DFT results

Crystal, Space group, Functional, Result
YAgGe, F-43m, DFT (r2SCAN), yttrium phonon band centre 143 cm⁻¹; silver phonon band centre 117 cm⁻¹; germanium phonon band centre 141 cm⁻¹
Li₄Be₃(PO₄)₃Cl, "P4̄3n, cubic", DFT (r2SCAN), lithium phonon band centre 374 cm⁻¹; beryllium phonon band centre 685 cm⁻¹; phosphorus phonon band centre 661 cm⁻¹; oxygen phonon band centre 553 cm⁻¹; chlorine phonon band centre 135 cm⁻¹
Nb₇Ru₆B₈, "P6/m, hexagonal", DFT (r2SCAN), niobium phonon band centre 218 cm⁻¹; ruthenium phonon band centre 194 cm⁻¹; boron phonon band centre 543 cm⁻¹
MnP-type platinum monogermanide, -, DFT (r2SCAN), platinum phonon band centre 100 cm⁻¹; germanium phonon band centre 177 cm⁻¹
Dy2CdS4, Fd-3m, r2SCAN+rVV10, dysprosium phonon band centre 107 cm⁻¹; cadmium phonon band centre 99 cm⁻¹; sulfur phonon band centre 237 cm⁻¹
MgFeO₃, "R3̄, rhombohedral", r2SCAN+U, magnesium phonon band centre 314 cm⁻¹; iron phonon band centre 294 cm⁻¹; oxygen phonon band centre 432 cm⁻¹
TiP2S8, P-4n2, r2SCAN+rVV10, titanium phonon band centre 253 cm⁻¹; phosphorus phonon band centre 399 cm⁻¹; sulfur phonon band centre 249 cm⁻¹
Ge2P2S6, P21/c, DFT (r2SCAN), germanium phonon band centre 118 cm⁻¹; phosphorus phonon band centre 402 cm⁻¹; sulfur phonon band centre 235 cm⁻¹